Computed values

triclinic BaGa₂ZrO₆ in P1̄; r2SCAN meta-GGA; energy of formation -2.81 eV per atom
monoclinic Li₃RuO₄ in P2/c; r2SCAN meta-GGA; largest spin moment within a sphere 1.44 μB
trigonal ScMg₂ in P3̄m1, compare: mixture; DFT-LDA; computed band gap in LDA 0.00 eV
CaAg2CrF8 in P2/m; r2SCAN+U; energy above hull 48 meV/atom; density 4.48 g/cm³
cubic Cs₂GeCl₆ in Fm3̄m, Ge interstitial, optimal growth conditions for forming the defect; r2SCAN+rVV10 with HSE06 band edges (remark: further charges may be stable); formation energy with Fermi level in mid gap -0.49 eV
rhombohedral Mg₃Zn₂Se₂Te₃ in R3m, (101̄0) plane strained biaxially by +2%; DFT (PBEsol); energy relative to the unstrained cell 5.122 meV/atom; mean in-plane stress, positive in tension 1.428 GPa
rhombohedral Ga₄C₃ in R3̄m, (0001) plane strained biaxially by -0.8%; r2SCAN meta-GGA; lowest optical phonon at the zone centre (negative if imaginary) 101.1 cm⁻¹
tetragonal VFe₂Cu in I4̄m2; DFT (PBEsol) (remark: doubtful); volume 11.2 Å³ per atom
MgSe in P63mc, temperature: 300; Boltzmann equation in PET-MAD, on a structure that the potential relaxed and DFT didn't; share of the lattice thermal conductivity that is tunnelling between modes at 300 K by the Boltzmann equation in a learned potential 0.19 %; share of the heat-carrying phonons' scattering that is by four-phonon collisions at 300 K by the Boltzmann equation in a learned potential 20.3 %; free path beyond which half of the heat is carried at 300 K by the Boltzmann equation in a learned potential 76.5 nm; lattice thermal conductivity along a at 300 K by the Boltzmann equation in a learned potential 21.78 W/(m K); lattice thermal conductivity along b at 300 K by the Boltzmann equation in a learned potential 21.78 W/(m K); lattice thermal conductivity along c at 300 K by the Boltzmann equation in a learned potential 23.95 W/(m K)
rhombohedral AcBrClF in R3m; HSE06 hybrid DFT; computed band gap 5.72 eV
tetragonal LiBaZr₂F₁₁ in I4/m; r2SCAN meta-GGA; quadrupole coupling size (Ba) 17.2 MHz; highest NQR line (Ba) 8.61 MHz; field gradient Vzz (Zr) 7.40 ×10²¹ V/m²; field gradient's asymmetry (Zr) 0.22; quadrupole coupling size (Zr) 31.5 MHz; highest NQR line (Zr) 9.37 MHz
monoclinic MnTa₂Se₄ in C2/m, T/K = 600; r2SCAN meta-GGA (remark: metallic, and in good metals electrons carry most of the heat; the lattice part leaves out scattering by electrons, so may be too high); lattice thermal conductivity within one 100 nm grain (a) 0.86 W/(m K); lattice thermal conductivity within one 100 nm grain (b) 1.8 W/(m K); lattice thermal conductivity within one 100 nm grain (c) 1.4 W/(m K)
rhombohedral Na₃SbSeS₃ in R3c; r2SCAN meta-GGA; electronic permittivity 4.58
Mg13Ir in C2/m; r2SCAN meta-GGA; unscreened plasma energy of free electrons 4.44 eV; least unscreened plasma energy over polarisations 4.31 eV; lowest plasmon 11.40 eV; plasmonic quality −ε1/ε2 at 633 nm 1.0; sunlight absorbed by an opaque piece 23 %; daylight through a 10 nm film 19 %
trigonal TmAgP₂Se₆ in P3̄1c; r2SCAN+rVV10; mean electron mass 1.40 electron masses
triclinic C₁₂H₈F₃N₃O in P1̄; HSE06 hybrid DFT; computed band gap 3.35 eV